DFT results

Crystal, Symmetry, Functional, Result
CdHgTe2, P-4m2, MACE-MPA-0 (machine-learned potential), unit cell volume 147.6 Å³; number of formula units Z 1
CsZn2AlTe4, Ama2, DFT (PBE), unit cell volume 1212 Å³; number of formula units Z 4
Sc4AlN5, Immm, DFT (r2SCAN), unit cell volume 217.6 Å³; number of atoms in the cell 20
Ta6CN5, P-6m2, hybrid DFT (HSE06), unit cell volume (12 atoms) 129.4 Å³
Mo2SSe3, P3m1, PET-OMat-S+D3(BJ) (machine-learned potential), unit cell volume (6 atoms) 114.8 Å³; volume per atom 19.14 Å³
Ta3Co, I-42m, DFT (PBE), unit cell volume 526.1 Å³; number of atoms in the cell 32
TaNb5N3, Cm, vdW-DF3-opt2, unit cell volume (18 atoms) 240.5 Å³
CS2, Cmce, rev-vdW-DF2, unit cell volume 301.4 Å³; number of formula units Z 4
HgZnAs4, C2, DFT (r2SCAN), unit cell volume 290.0 Å³; number of atoms in the cell 12
SnS2, P42/nmc, r²SCAN+D3(BJ)-ATM, unit cell volume 156.4 Å³; number of formula units Z 2
TlSnBi, R3m, DFT (PBEsol), "unit cell volume (hexagonal axes, Z = 3) 300.1 Å³"
RbNaNp2Br8, P-1, r²SCAN+rVV10, unit cell volume 435.1 Å³; number of formula units Z 1
ScInAlGaN4, Imma, DFT (PBEsol), unit cell volume 331.6 Å³; number of formula units Z 4; volume per atom 10.36 Å³
LiSrBO3, P21/c, optB88-vdW, unit cell volume 282.7 Å³; number of formula units Z 4
orpiment (As2S3), -, PET-OMat-S+D3(BJ) (machine-learned potential), unit cell volume (20 atoms) 443.2 Å³; volume per atom 22.16 Å³
Li2ZnCdIn2Se6, P1, hybrid DFT (HSE06), unit cell volume (12 atoms) 313.9 Å³
Zr3CrIn2C2, P3m1, r²SCAN+rVV10, unit cell volume (8 atoms) 136.2 Å³
Ti6Ru6OsAl, R-3m, DFT (r2SCAN), "unit cell volume (hexagonal axes, 42 atoms) 600.2 Å³"
K2RuSbO6, R-3, DFT (r2SCAN), unit cell volume (hexagonal axes) 898.8 Å³; number of formula units Z 6; volume per atom 14.98 Å³
ScTi2W2MoC6, P63/mmc, DFT (r2SCAN), unit cell volume 500.2 Å³; number of formula units Z 4
C16 NiZr2, I4/mcm, hybrid DFT (HSE06), unit cell volume 218.9 Å³; number of atoms in the cell 12
Li2CdSi, Fm-3m, rVV10, unit cell volume 260.0 Å³; number of atoms in the cell 16; volume per atom 16.25 Å³
MgCdY6Zn4, P4/mmm, HSE12, unit cell volume 293.2 Å³; number of atoms in the cell 12; volume per atom 24.43 Å³
La2C2Se, C2/c, hybrid DFT (HSE06), unit cell volume (Z = 4) 434.2 Å³
Ga2TeS2, I41md, DFT (r2SCAN), unit cell volume (20 atoms) 521.2 Å³
PbF2, Fm-3m, PET-OMAD-S (machine-learned potential), unit cell volume 205.3 Å³; number of atoms in the cell 12; volume per atom 17.11 Å³
Ba2GaSe, P21/m, DFT (PBEsol), unit cell volume 286.9 Å³; number of atoms in the cell 8
Er2CuAl3, R-3m, DFT (r2SCAN), unit cell volume (hexagonal axes) 336.6 Å³; number of atoms in the cell 18; volume per atom 18.70 Å³
CoV3W2Te12, P3m1, DFT (r2SCAN), unit cell volume 479.2 Å³; number of atoms in the cell 18; volume per atom 26.62 Å³
CsCu3O2, P-3m1, r²SCAN+U, unit cell volume (6 atoms) 125.3 Å³; volume per atom 20.89 Å³
RbKSrCr2O8, R3m, DFT (PBEsol), unit cell volume (hexagonal axes) 595.0 Å³; number of formula units Z 3
Co2NiSn6, P-3m1, DFT (PBEsol), unit cell volume (9 atoms) 173.0 Å³